First-principles data

Li3Ca2USe6 [C2/m] by r2SCAN meta-GGA => energy above hull 0.0 meV/atom, cohesive energy 4.19 eV/atom, density 4.76 g/cm³, formation energy with spin-orbit coupling -1.741 eV/atom
MnS2 [C2/m] by r2SCAN+rVV10 => energy above hull 0.0 meV/atom, cohesive energy 4.00 eV/atom, density 3.57 g/cm³; vs measured: MnS2 (Pa-3): density 3.463 g/cm³ (specific gravity relative to water)
thenardite (Na2SO4) [Fddd] by r2SCAN meta-GGA => energy above hull 0.0 meV/atom, cohesive energy 4.32 eV/atom, density 2.70 g/cm³; vs measured: cohesive energy 2877.2 kJ/mol (enthalpy of atomisation at 298 K), density 2700 kg/m³ (323 to 373 K)
Sr$_{2}$TeSe [R3m] by r2SCAN+rVV10 => energy above hull 97 meV/atom, cohesive energy 4.39 eV/atom, density 4.68 g/cm³, formation energy with spin-orbit coupling -2.112 eV/atom
C$_{5}$H$_{2}$Br$_{2}$S$_{3}$ [P2$_{1}$/c] by r2SCAN+rVV10 => energy above hull 279 meV/atom, cohesive energy 4.43 eV/atom, density 2.55 g/cm³
C32H32ClN4O4Ru2 [I-4] by r2SCAN+rVV10 => energy above hull 165 meV/atom, cohesive energy 5.06 eV/atom, density 1.79 g/cm³
Ba2MnI6 [P21/c] by r2SCAN+U+rVV10 => energy above hull 3 meV/atom, density 5.04 g/cm³, formation energy with spin-orbit coupling -1.659 eV/atom
C$_{8}$H$_{10}$CoN$_{4}$O$_{6}$S$_{2}$ [P-1] by r2SCAN+rVV10 => energy above hull 133 meV/atom, cohesive energy 4.81 eV/atom, density 2.11 g/cm³
Co$_{4}$InO$_{8}$ [Cm] by r2SCAN+U => energy above hull 110 meV/atom, density 5.82 g/cm³
K$_{3}$Ti(O$_{2}$)$_{2}$F$_{3}$ [Cmcm] by r2SCAN meta-GGA => energy above hull 68 meV/atom, cohesive energy 4.39 eV/atom, density 2.81 g/cm³
Cu$_{5}$Cr$_{2}$O$_{2}$(PO$_{4}$)$_{4}$ [C2] by r2SCAN+U => energy above hull 0.0 meV/atom, density 4.35 g/cm³
MgCd4O5 [I4/m] by r2SCAN meta-GGA => energy above hull 45 meV/atom, cohesive energy 3.57 eV/atom, density 7.44 g/cm³
CsLaPo$_{2}$ [R-3m] by r2SCAN+rVV10 => energy above hull 0.0 meV/atom, cohesive energy 3.98 eV/atom, density 6.32 g/cm³, formation energy with spin-orbit coupling -1.411 eV/atom
C$_{16}$H$_{26}$N$_{2}$O$_{7}$ [P1] by r2SCAN+rVV10 => energy above hull 128 meV/atom, cohesive energy 4.60 eV/atom, density 1.43 g/cm³
Ba2GeSe5 [P21/c] by r2SCAN+rVV10 => energy above hull 0.0 meV/atom, cohesive energy 4.17 eV/atom, density 5.24 g/cm³
C$_{16}$H$_{15}$N$_{3}$O$_{2}$ [P-1] by r2SCAN+rVV10 => energy above hull 159 meV/atom, cohesive energy 5.12 eV/atom, density 1.48 g/cm³